DFT results

Within optB88-vdW, Ce$_{2}$CuO$_{4}$ (space group I4/mmm) is found to have a magnetic moment of 0.2 Bohr magnetons per atom. Within r²SCAN+rVV10, TiFe$_{2}$Al$_{5}$ (space group I4/mmm) is found to have a magnetic moment of 0.6 Bohr magnetons per atom.